compound  symmetry  case  functional  remark  result
Y2IrSn2  C2/m  -  r2SCAN  -  volume-specific absorption cross-section σ_abs/V of a small sphere in H₂O (400–700 nm) 15 μm²/μm³; volume-specific absorption cross-section σ_abs/V of a small sphere in H₂O (700–1350 nm) 6.2 μm²/μm³
NaZnGaF6  P-31c  -  r2SCAN  -  convex hull distance ΔE_hull 0.0 meV/atom; crystal binding energy relative to isolated atoms 4.04 eV atom⁻¹; crystallographic density Dx 4.02 g/cm³
Cu2MgTiS4  I-42m  F_S center  r2SCAN with HSE06 band edges  further charges may be stable  photoluminescence linewidth at 300 K for recombination of a valence-band hole with the defect in charge state 0 0.26 eV
Y2TaNi9  P4/mmm  -  r2SCAN  -  mean interband ε″ (800–2500 nm) 20
BaYCuSeS2  Cmcm  conduction-band electrons  r2SCAN + SOC  -  peak thermoelectric power factor per relaxation time at 300 K 4.2 ×10¹⁰ W/(m K² s); peak thermoelectric power factor per relaxation time at 600 K 11 ×10¹⁰ W/(m K² s); peak thermoelectric power factor per relaxation time at 900 K 20 ×10¹⁰ W/(m K² s)
CoMn2Ti3(PO4)6  P1  -  r2SCAN+U  -  number of electrons in occupied 3d states per Co atom 7.1; Co 3d-band center vs. VBM (occupied states) -2.18 eV; number of electrons in occupied 3d states per Mn atom 5.1; Mn 3d-band center vs. VBM (occupied states) -2.85 eV; number of electrons in occupied 3d states per Ti atom 1.9; Ti 3d-band center vs. VBM (occupied states) -5.38 eV
C12H12Cu2O4S4  P2_1/c  -  r2SCAN + SOC  -  spin splitting of the valence band 0.00 meV; coefficient α of the SOC-induced valence-band spin splitting 0.00 eV Å; conduction-band spin splitting 0.00 meV; k-linear conduction-band spin-splitting coefficient 0.00 eV Å
Ba2MgPuS5  Cmc21  -  r2SCAN+rVV10  -  electron effective mass along a 5.4 mₑ; me* along b 14 mₑ; effective mass of electrons along the crystallographic c axis 40 mₑ